TaNiCu intermetallic (space group P6̄m2, no. 187) by HSE06 → frequency of the lowest Γ-point optical mode (negative values denote imaginary frequencies) 73.16 cm⁻¹
titanium tantalum antimonide (TiTaSb) (space group I4/mmm, no. 139) by r2SCAN → net magnetic moment μ 0.00 Bohr magnetons per atom
Sr₂Pd₃Zn₅ intermetallic (space group Ibam, no. 72) by r2SCAN → plasma frequency 4.25 eV, root-mean-square Fermi velocity 5.89 ×10⁵ m/s, ρ·λ 17.4 ×10⁻¹⁶ Ω m², lowest plasma frequency ωp 3.75 eV, largest principal plasma frequency 4.64 eV, ρ0λ along the best axis 15.1 ×10⁻¹⁶ Ω m²
Au₃Bi₃Te₅Se (space group Cm, no. 8), using the In₃Bi₃Te₅Se cell parameters by HISS → theoretical bandgap energy 1.30 eV
MnIr₆Al₅ intermetallic (space group Cmmm, no. 65), (001) face, top layer a half-occupied layer of MnAl₂, then 3 Ir by r2SCAN → direction-averaged surface stress (tensile positive) 3.5 N/m
Ca6GaN5 (space group P63/mcm), N vacancy, site 4d at 1/3 2/3 0 by r2SCAN with HSE06 band edges (remark: further charges may be stable) → unpaired-electron count n_unp at a net charge of +2 1, unpaired-electron count n_unp at a net charge of +1 0.00
ScMoC2 (space group R-3m) by r2SCAN (remark: metallic, and in good metals electrons carry most of the heat) → K/μ 1.40, vl 9.02 km/s, vt 5.46 km/s, mean sound speed 6.03 km/s, Debye temperature (ΘD) 805 K, κ_min 2.2 W/(m K)
NiAsF (space group P2₁, no. 4) by r2SCAN and PBEsol+U → maximum longitudinal piezoelectric stress coefficient 0.19 C/m2, longitudinal d_max 5.1 pC/N, highest shear-mode piezoelectric charge coefficient 7.9 pC/N, magnitude of the hydrostatic piezoelectric coefficient dh 0.0 pC/N, maximum longitudinal piezoelectric voltage coefficient 10.7 mV m/N, largest electromechanical coupling k_t² 0.1 %
orthorhombic AuSn₄ (010) on a cubic PbTe (100) substrate by r2SCAN+rVV10 (remark: this method failed a lab check: work of separation) → work of separation 0.55 J m-2
rubidium tantalum fluoride (RbTaF₆) (space group Fm3̄m, no. 225), +2% uniaxial deformation along [001] by HSE06+BSE → lowest direct exciton binding energy 4.937 eV, optical gap (lowest bright exciton) 5.121 eV, RI at 589 nm (incl. excitons) 1.386
glassy Ge₀.₂₆Te₀.₂₄Se₀.₅ by r2SCAN+rVV10 (remark: a learned potential made the glass) → density d 4.64 g cm⁻³
Zr₃Mo intermetallic (space group Immm, no. 71) by HSE03 → frequency of the lowest Γ-point optical mode (negative values denote imaginary frequencies) -38.98 cm⁻¹
rubidium rhodium fluoride (RbRhF₆) (space group R3̄, no. 148) by r2SCAN shifted to the HSE06 gap → theoretical energy difference ΔE (absorption onset minus band gap) 0.04 eV, threshold energy for direct absorption of 10 per micrometer 2.09 eV, photovoltaic efficiency limit of a 0.5 μm film from direct optical transitions 7.2 %
Ba2CaNpO6 (space group P21/c) by r2SCAN+U → theoretical bandgap energy 3.14 eV
Ba₂RuO₅(OH) (space group Cm, no. 8) by r2SCAN → NN O–H separation 0.97 angstrom, NN Ru–O separation 1.78 angstrom, NN Ba–O separation 2.66 angstrom
YScO₂S (space group P4mm, no. 99) by r2SCAN (remark: signs depend on the cell's orientation) → frequency-doubling coefficient d33 17.5 pm/V, frequency-doubling coefficient d31 -6.30 pm/V